Simulation summary

Mn1 P1 Pd4 Pt1 in P4/mmm, no. 123 by r²SCAN → hull distance 0.0 meV per atom, cohesive energy (E_coh) 4.64 eV atom⁻¹, Fermi-level density of states 0.26 per eV per atom, γ_band 4.34 mJ/(mol K²), mass per unit volume 11.22 g/cm³, energy of formation including the spin-orbit interaction -0.529 eV atom⁻¹
ordered Ca0.25Sr0.75S in P4/mmm, no. 123 by GGA-PBEsol → Cp (300 K) 47.92 J/(mol K), S at 298.15 K 65.52 J/(mol K), mean long-wavelength refractive index 2.225, optical birefringence (extraordinary minus ordinary) 0.002
Sr3Cu2Ga2 in Pbcm by r²SCAN → hull distance 55 meV per atom, cohesive energy (E_coh) 2.96 eV atom⁻¹, Fermi-level density of states 0.52 per eV per atom, γ_band 8.68 mJ/(mol K²), mass per unit volume 4.97 g/cm³
Ga2 S4 Te1 in I4/m, no. 87 by r²SCAN+rVV10 → constant-volume heat capacity (Cv, 50 K) 44.8 J/(mol K), constant-volume heat capacity (Cv, 100 K) 92.4 J/(mol K), constant-volume heat capacity (Cv, 200 K) 140.7 J/(mol K), constant-volume heat capacity (Cv, 298 K) 157.5 J/(mol K), constant-volume heat capacity (Cv, 600 K) 170.1 J/(mol K), constant-volume heat capacity (Cv, 1000 K) 172.9 J/(mol K)
beta-K2SO4-type Cs2SeO4 by r²SCAN → vibrational entropy S_vib at T = 50 K 49.7 J/(mol K), vibrational entropy S_vib at T = 100 K 107.8 J/(mol K), vibrational entropy S_vib at T = 200 K 183.4 J/(mol K), vibrational entropy S_vib at T = 298 K 235.9 J/(mol K), vibrational entropy S_vib at T = 600 K 343.0 J/(mol K), vibrational entropy S_vib at T = 1000 K 427.7 J/(mol K); vs observed: standard entropy 220.7 J/(mol K) (powder, 298.15 K, uncertainty 13.2 J/mol/K)
Mn1 Se1 in P63mc, no. 186 by r²SCAN → constant-volume heat capacity (Cv, 50 K) 18.0 J/(mol K), constant-volume heat capacity (Cv, 100 K) 33.6 J/(mol K), constant-volume heat capacity (Cv, 200 K) 44.6 J/(mol K), constant-volume heat capacity (Cv, 298 K) 47.4 J/(mol K), constant-volume heat capacity (Cv, 600 K) 49.2 J/(mol K), constant-volume heat capacity (Cv, 1000 K) 49.6 J/(mol K); vs observed: Mn1 Se1 (Fm-3m): heat capacity 12.2 cal/(mol K) (287 K, calorimetry)
LaAlSi2 in P-3m1 by r²SCAN → hull distance 0.0 meV per atom, cohesive energy (E_coh) 4.78 eV atom⁻¹, Fermi-level density of states 0.29 per eV per atom, γ_band 2.68 mJ/(mol K²), mass per unit volume 4.24 g/cm³
Cl5 Cs2 In2 in Imma, no. 74 by r²SCAN+rVV10 → hull distance 90 meV per atom, cohesive energy (E_coh) 3.18 eV atom⁻¹, Fermi-level density of states 0.10 per eV per atom, γ_band 2.07 mJ/(mol K²), mass per unit volume 3.61 g/cm³
B1 Co3 Mn1 Y1 in P6/mmm, no. 191 by r²SCAN → hull distance 57 meV per atom, cohesive energy (E_coh) 4.88 eV atom⁻¹, Fermi-level density of states 0.61 per eV per atom, γ_band 8.64 mJ/(mol K²), mass per unit volume 7.09 g/cm³
a-TiCu by r²SCAN (remark: a learned potential made the glass) → lattice vibrational entropy at 300 K 3.91 k_B per atom, phonon zero-point energy 32.9 meV per atom
marcasite-type RuN2 by r²SCAN → constant-volume heat capacity (Cv, 50 K) 4.2 J/(mol K), constant-volume heat capacity (Cv, 100 K) 16.2 J/(mol K), constant-volume heat capacity (Cv, 200 K) 36.3 J/(mol K), constant-volume heat capacity (Cv, 298 K) 49.8 J/(mol K), constant-volume heat capacity (Cv, 600 K) 66.0 J/(mol K), constant-volume heat capacity (Cv, 1000 K) 71.4 J/(mol K)
Ag7Zn2 in P-62m by r²SCAN → hull distance 20 meV per atom, cohesive energy (E_coh) 2.56 eV atom⁻¹, Fermi-level density of states 0.26 per eV per atom, γ_band 5.40 mJ/(mol K²), mass per unit volume 9.83 g/cm³
Rh3 Sn5 Tb2 in Cmc21, no. 36 by r²SCAN (remark: 4f levels left out) → hull distance 0.0 meV per atom, Fermi-level density of states 0.40 per eV per atom, γ_band 9.3 mJ/(mol K²), mass per unit volume 9.64 g/cm³, energy of formation including the spin-orbit interaction -0.762 eV atom⁻¹
Al1 Ge1 Zr2 in P21/m, no. 11 by r²SCAN → hull distance 24 meV per atom, cohesive energy (E_coh) 5.48 eV atom⁻¹, Fermi-level density of states 0.44 per eV per atom, γ_band 4.16 mJ/(mol K²), mass per unit volume 6.08 g/cm³
As1 Bi2 Ca2 Sc2 in I4/mmm, no. 139 by r²SCAN+rVV10 → hull distance 120 meV per atom, cohesive energy (E_coh) 4.03 eV atom⁻¹, Fermi-level density of states 0.67 per eV per atom, γ_band 10.99 mJ/(mol K²), mass per unit volume 5.40 g/cm³, energy of formation including the spin-orbit interaction -1.009 eV atom⁻¹
Ga1 Mg1 Pt1 Sc1 in F-43m, no. 216 by r²SCAN → hull distance 84 meV per atom, cohesive energy (E_coh) 4.38 eV atom⁻¹, Fermi-level density of states 0.45 per eV per atom, γ_band 4.24 mJ/(mol K²), mass per unit volume 8.06 g/cm³, energy of formation including the spin-orbit interaction -0.803 eV atom⁻¹
Mg4 Na1 Pd5 in P4/mmm, no. 123 by r²SCAN → hull distance 19 meV per atom, cohesive energy (E_coh) 3.44 eV atom⁻¹, Fermi-level density of states 0.26 per eV per atom, γ_band 6.1 mJ/(mol K²), mass per unit volume 6.66 g/cm³
Lu2CdSe4 in Fd-3m by r²SCAN+rVV10, harmonic, at constant volume → harmonic heat capacity C_V at 298 K (r2SCAN) 168.7 J/(mol K)
As3 Ge1 Ti2 in P-4m2, no. 115 by PBEsol+DMFT → γ 5.484 mJ/(mol K²)
Cu1 Sr2 Zn7 in P-4m2, no. 115 by r²SCAN → hull distance 37 meV per atom, cohesive energy (E_coh) 1.98 eV atom⁻¹, Fermi-level density of states 0.48 per eV per atom, γ_band 11.3 mJ/(mol K²), mass per unit volume 5.86 g/cm³
Al1 Au1 Ti1 Zn1 in Pmmm, no. 47 by r²SCAN → hull distance 28 meV per atom, cohesive energy (E_coh) 3.71 eV atom⁻¹, Fermi-level density of states 0.47 per eV per atom, γ_band 4.48 mJ/(mol K²), mass per unit volume 8.96 g/cm³, energy of formation including the spin-orbit interaction -0.433 eV atom⁻¹
Al2 Ca3 Ge2 in Immm, no. 71 by r²SCAN → hull distance 0.0 meV per atom, cohesive energy (E_coh) 3.64 eV atom⁻¹, Fermi-level density of states 0.25 per eV per atom, γ_band 4.06 mJ/(mol K²), mass per unit volume 3.05 g/cm³
CrFeNi2 in I-4m2 by r²SCAN → hull distance 103 meV per atom, cohesive energy (E_coh) 4.35 eV atom⁻¹, Fermi-level density of states 0.73 per eV per atom, γ_band 6.84 mJ/(mol K²), mass per unit volume 8.18 g/cm³
CaGa2As2 in R-3m by r²SCAN → constant-volume heat capacity (Cv, 50 K) 36.5 J/(mol K), constant-volume heat capacity (Cv, 100 K) 80.5 J/(mol K), constant-volume heat capacity (Cv, 200 K) 110.5 J/(mol K), constant-volume heat capacity (Cv, 298 K) 118.0 J/(mol K), constant-volume heat capacity (Cv, 600 K) 123.0 J/(mol K), constant-volume heat capacity (Cv, 1000 K) 124.0 J/(mol K)